Calculated properties

Compound & Symmetry & Functional & Remark & Result \\
\hline
Ir₃Zr₅ & P6₁22 & r²SCAN & - & unit cell volume 937.9 Å³; number of formula units Z 6 \\
TiW2 & P63/mmc & rMS-RPBEl & - & unit cell volume (12 atoms) 205.6 Å³ \\
Ta3Co5 & Cmmm & EAM (force field) & doubtful: it relaxed to a cell whose proportions differ from the given one's by over 8% & unit cell volume (Z = 2) 208.8 Å³ \\
Ba3Cd2Sb4 & C2/m & PET-OMat-S (machine-learned potential) & - & unit cell volume (18 atoms) 649.1 Å³ \\
PtTa & P4/nmm & mBEEF & - & unit cell volume 64.53 Å³; number of atoms in the cell 4 \\
Al₄GaAs₃Sb₂ & R3m & r²SCAN & - & unit cell volume (hexagonal axes) 763.6 Å³; number of formula units Z 3; volume per atom 25.45 Å³ \\
Hg2Cd2S3Se & P4/mmm & GGA-PBEsol & - & unit cell volume 166.1 Å³; number of formula units Z 1 \\
Se (selenium) & C2 & GGA-PBE & doubtful & unit cell volume (6 atoms) 173.5 Å³ \\